At the r²SCAN level, HfTa3C2 [C2/m] shows a conventional cell volume of 344.1 Å³ and a number of atoms in the cell of 24.
According to PBEsol, In3B2P4Sb [R3m] has a unit-cell volume (hexagonal axes, 30 atoms) of 578.9 Å³.
According to r²SCAN, Ca2ScRh5Si2 [P4/mbm] has a cell volume of 331.4 Å³ and a number of formula units Z of 2.
At the MACE-MPA-0 (machine-learned potential) level, ScHfSi [P63/mmc] shows a volume of the conventional unit cell of 111.2 Å³ and a number of formula units Z of 2.
According to HSE06, Pt2InSn [P4/mmm] has a unit cell volume (Z = 1) of 72.19 Å³.
According to r²SCAN, Y2Sc2HfN5 [R-3m] has a volume of the conventional unit cell (hexagonal axes) of 378.6 Å³ and a number of atoms in the cell of 30.
At the rigid-ion Morse (force field) level, ordered Ba0.5Sr0.5ZrO3 [I-42m] shows a unit cell volume (20 atoms) of 290.4 Å³.
At the MACE-MPA-0 (machine-learned potential) level, Ni2CoAl4 [P4/mmm] shows a unit cell volume of 92.82 Å³ and a number of atoms in the cell of 7.
At the r2SCAN+U level, NiCr2GeO6 [R3] shows a unit cell volume (hexagonal axes, Z = 3) of 288.3 Å³.
According to RPBE, face-centered cubic Mg has a cell volume (4 atoms) of 95.45 Å³.
At the PBEsol level, SrBPF10 [P-62m] shows a cell volume of 526.4 Å³ and a number of formula units Z of 3.
At the r2SCAN+rVV10 level, La2NiSnS6 [P21/c] shows a conventional cell volume of 430.6 Å³ and a number of formula units Z of 2.
At the PET-OMat-S (machine-learned potential) level, Ni5In3Sn2 [Cmcm] shows a cell volume V (40 atoms) of 655.7 Å³.
According to rVV10, ZrTiVSe6 [Cm] has a volume of the conventional unit cell of 428.2 Å³ and a number of atoms in the cell of 18.
According to r2SCAN+D3(BJ), Ti2MoGe6 [C222] has a unit-cell volume (18 atoms) of 273.4 Å³.
According to r²SCAN, Hg2SnGeAs4 [I-42m] has a unit cell volume of 431.8 Å³, a number of formula units Z of 2 and a volume per atom of 26.99 Å³.